## Nb2Ga (#139)
r2SCAN+SOC results
conventional cell volume: 102.8 Å³
number of formula units Z: 2

## Ag3Co (I4/mmm)
r²SCAN results
remark: not the ground state
conventional cell volume (Z = 2): 127.9 Å³
volume per atom: 15.99 Å³

## HfPdGa (#62)
r²SCAN results
conventional cell volume: 205.2 Å³
number of atoms in the cell: 12
volume per atom: 17.10 Å³

## Ga5BN4P2 (#156)
optB88-vdW results
conventional cell volume: 160.0 Å³
number of atoms in the cell: 12

## BiSbSeTe2 (#160)
PBE+D3(BJ) results
conventional cell volume (hexagonal axes, Z = 3): 456.8 Å³

## B4 ZnO
GGA-PBEsol results
conventional cell volume (4 atoms): 47.44 Å³
volume per atom: 11.86 Å³

## rhombohedral perovskite CsGeCl3
r2SCAN+rVV10 results
conventional cell volume (hexagonal axes, Z = 3): 461.7 Å³

## Er2YO4I (#63)
GGA-PBE results
conventional cell volume (Z = 4): 567.4 Å³

## Zn2MoO4(TeO3) (#4)
rVV10 results
conventional cell volume: 321.2 Å³
number of atoms in the cell: 22

## B2NP (#8)
PBE+D3(BJ) results
remark: doubtful: it relaxed to a cell whose proportions differ from the given one's by over 8%
conventional cell volume (Z = 2): 76.37 Å³
volume per atom: 9.546 Å³

## GdRu2BGe (#63)
PBE+U results
conventional cell volume: 328.4 Å³
number of atoms in the cell: 20

## Ni2Ir3Zn3 (#123)
GGA-PBEsol results
conventional cell volume: 101.4 Å³
number of atoms in the cell: 8
volume per atom: 12.68 Å³

## TiTaNb2 (F-43m)
r²SCAN results
conventional cell volume (Z = 4): 284.1 Å³
volume per atom: 17.76 Å³

## Ni3Pd (#187)
EAM (force field) results
conventional cell volume (4 atoms): 48.57 Å³

## Lu2AgNbO6 (#146)
HSE results
conventional cell volume (hexagonal axes, 30 atoms): 396.6 Å³
volume per atom: 13.22 Å³

## Y4Pt3Cu (Pm)
r²SCAN results
conventional cell volume (8 atoms): 175.9 Å³